DFT results

Task: estimate the r2SCAN+rVV10 result for Na₄BaSb₂ [R3̄m].
Answer: unit cell volume (hexagonal axes) 652.9 Å³ and number of atoms in the cell 21

Task: estimate the Stillinger-Weber (force field) result for ZnCd3S4 [P-43m].
Answer: unit cell volume (8 atoms) 188.3 Å³

Task: estimate the PBE result for CuPt-ordered In₂AsSb [R3m].
Answer: unit cell volume (hexagonal axes) 392.5 Å³ and number of atoms in the cell 12

Task: estimate the LDA result for MgCdS₂ [P4/mmm].
Answer: unit cell volume 72.61 Å³, number of formula units Z 1 and volume per atom 18.15 Å³

Task: estimate the PBE result for LaCuZnP₂ [P2₁/m].
Answer: unit cell volume (10 atoms) 194.6 Å³

Q: What does rVV10 give for AgF [I4/mmm]?
A: The unit cell volume (8 atoms) is 127.4 Å³ and the volume per atom is 15.92 Å³.

Q: What does r2SCAN+rVV10 give for Rb₃Sn₂I₉ [P3m1]?
A: The unit cell volume is 603.4 Å³ and the number of formula units Z is 1.

Task: estimate the PBE result for grattarolaite (Fe₃PO₇) (remark: not the ground state).
Answer: unit cell volume (hexagonal axes) 406.3 Å³ and number of atoms in the cell 33

Q: What does r2SCAN give for Pd4Al3Si [R3]?
A: The unit cell volume (hexagonal axes) is 341.3 Å³ and the number of formula units Z is 3.

Q: What does r2SCAN+rVV10 give for C₇H₇IO₃ [P2₁/c]?
A: The unit cell volume (Z = 4) is 743.0 Å³.

Task: estimate the r2SCAN+rVV10 result for MoTeO₅ [P2₁].
Answer: unit cell volume (Z = 2) 208.2 Å³ and volume per atom 14.87 Å³

Task: estimate the BLYP+D3 result for Pb₂BrI₃ [P3m1].
Answer: unit cell volume 257.0 Å³, number of formula units Z 1 and volume per atom 42.84 Å³